Computed values

BSE on r2SCAN run on (SOF₃)(BF₄) in R3m finished: sulfur K-edge XANES linear dichroic signal = 1.77 Mb, redshift of the first sulfur K-edge peak from the conduction band onset by the Bethe-Salpeter equation = 6.2 eV
BSE on r2SCAN run on SrBi₄S₇ in Cm finished: sulfur K-edge XANES linear dichroic signal = 0.16 Mb, redshift of the first sulfur K-edge peak from the conduction band onset by the Bethe-Salpeter equation = -1.2 eV